Crystal, Space group, Case, Method, Surface electron affinity [eV]
MgCd2ZnSe4(001) slab, I-4, "top layer half a plane of CdZn, then 2 Se, from the bulk band edges", r2SCAN+rVV10, 4.8
Na4UO5(001) slab, I4/m, 6.9 Å thin film, N12, 2.2